crystal & space group & functional & unit cell volume (hexagonal axes) [Å³] & number of formula units Z & volume per atom [Å³] \\
\hline
NaYS2 & R3m & PET-OMat-S (machine-learned potential) & 281.9 & 3 & 23.49 \\